zinc diselenite in Pbcn, N incorporated on the O sublattice, site 4c at 0 0.43 0.25, in equilibrium with the phases into which the crystal would decompose by r2SCAN with HSE06 band edges → formation energy with Fermi level in mid gap 3.00 eV